DFT results

HSE06+SOC predicts that electrons in the conduction band of rhombohedral TlSbF$_{6}$ [R$\bar{3}$m] has a maximum S²σ/τ at 300 K of 12 ×10¹⁰ W/(m K² s), a maximum S²σ/τ at 600 K of 30 ×10¹⁰ W/(m K² s) and a maximum S²σ/τ at 900 K of 45 ×10¹⁰ W/(m K² s).

r2SCAN+SOC gives electrons in chalcopyrite ZnSnAs2 [I-42d] (remark: The undoped crystal's own electrons and holes change the coefficient by 10 μV/K or more up to 10¹⁸ per cm³ at 900 K, and the second set's often at heavier doping and lower temperature too. Those values hang on the gap, and on giving electrons and holes the same relaxation time. r2SCAN usually makes a gap too narrow. HSE06 gives these bands a gap of 0.71 eV) a maximum S²σ/τ at 300 K of 0.98 ×10¹⁰ W/(m K² s), a maximum S²σ/τ at 600 K of 10 ×10¹⁰ W/(m K² s) and a maximum S²σ/τ at 900 K of 30 ×10¹⁰ W/(m K² s).

r2SCAN+SOC predicts that hole-type charge carriers in pavonite (Bi$_{3}$AgS$_{5}$) (remark: The undoped crystal's own electrons and holes change the coefficient by 10 μV/K or more up to 10¹⁹ per cm³ at 600 K and up to 10²⁰ at 900 K, and the second set's often at heavier doping and lower temperature too. Those values, of which some even have their sign reversed, hang on the gap, and on giving electrons and holes the same relaxation time. r2SCAN usually makes a gap too narrow) has a largest ratio of power factor to scattering time at 300 K with a thermopower of at least 100 μV/K in magnitude of 13 ×10¹⁰ W/(m K² s).

r2SCAN+SOC gives free carriers (electrons) in BiAgCaF6 [#102] (remark: The electrons are so heavy that they may hop rather than move in bands, which the calculation assumes) a maximum S²σ/τ at 300 K of 10 ×10¹⁰ W/(m K² s), a maximum S²σ/τ at 600 K of 13 ×10¹⁰ W/(m K² s) and a maximum S²σ/τ at 900 K of 11 ×10¹⁰ W/(m K² s).